DFT results

[r2SCAN] SrCa3Cu [P21/m]: abs(CQ) for Cu = 14.6 MHz, highest zero-field quadrupole resonance frequency of the Cu nuclei = 7.89 MHz
[r2SCAN] BaSr5O6 [C2/m]: specific heat cv at 298 K = 0.404 J/g·K
[r2SCAN] (0001)-oriented Cu19As2 surface [P-3]: surface energy γ = 1.05 J m-2
[r2SCAN] BaCa2IrO5 [Immm]: Vzz(Ba) = 10.7 ×10²¹ V/m², Ba-site field-gradient asymmetry parameter = 0.04, abs(CQ) for Ba = 61.0 MHz, highest zero-field quadrupole resonance frequency of the Ba nuclei = 30.5 MHz, Vzz(Ca) = 1.27 ×10²¹ V/m², Ca-site field-gradient asymmetry parameter = 0.45
[PBEsol] KTlInTaSe4 [I222]: average electron effective mass = 0.99 mₑ
[PBEsol+DMFT] MnBAsO [Pmc21]: max. long-lived d moment (PM state) = 4.453 μ_B, max. d-shell μ_inst = 4.518 μ_B
[r2SCAN] HfFe5P3 [P21/m]: electronic density of states N(EF) with SO coupling = 0.41 per eV per atom, cohesive energy per atom with spin-orbit coupling (SOC) = 4.92 eV per atom
[r2SCAN+rVV10] Ce2Co3P2N2 [Cmcm] (remark: the magnetic order is undecided): maximum local magnetic moment = 1.80 μ_B, volume magnetization μ0M = 0.32 T, absolute spin polarisation at the Fermi level = 32 %, ferromagnetic stabilization energy relative to the lowest competing magnetic order = 0.0 meV per magnetic atom